{"compound": "UCdLi₂Cl₈", "space_group": "P2/m", "method": "hybrid DFT (HSE06)", "largest sphere-integrated U moment magnitude [μB]": 1.86}
{"compound": "ScBaF₅", "space_group": "C2/c", "method": "DFT (r2SCAN)", "heat of formation [eV per atom]": -4.24}
{"compound": "MgTiF6", "space_group": "Fm-3m", "system": "In substituting for Mg, 1 in 4", "method": "HISS", "computed widest DOS gap near the Fermi level EF [eV]": 5.465, "computed energy gap between occupied and unoccupied states [eV]": 0.285, "total spin magnetic moment of the cell [μB]": 1, "maximum local spin moment [μB]": 0.748}
{"compound": "InAl3P2Sb2", "space_group": "P3m1", "method": "r²SCAN+D3(BJ)-ATM", "heat of formation [eV per atom]": -0.33}
{"compound": "ZnBaS₂", "space_group": "Pnma", "system": "(001) facet, top layer S, then Ba", "method": "r²SCAN+rVV10", "change in distance of the outermost S atoms from the slab midplane on relaxation [Å]": -0.02}
{"compound": "Ca₄SrO₅", "space_group": "C2/m", "method": "DFT-PBEsol", "harmonic mean of the directional hole effective masses [m_0]": 0.817}
{"compound": "PdPtAl₂", "space_group": "P4/mmm", "system": "at the lattice parameters of Mg₂PtPd", "method": "HSEsol", "computed Eg [eV]": 0.00}
{"compound": "InRu₂Sc₃", "space_group": "P4/mmm", "method": "DFT (r2SCAN)", "elastic tensor component C11 [GPa]": 214, "elastic tensor component C12 [GPa]": 66.7, "elastic tensor component C13 [GPa]": 84.2, "elastic tensor component C33 [GPa]": 137, "elastic tensor component C44 [GPa]": 57.7, "elastic tensor component C66 [GPa]": 55.5}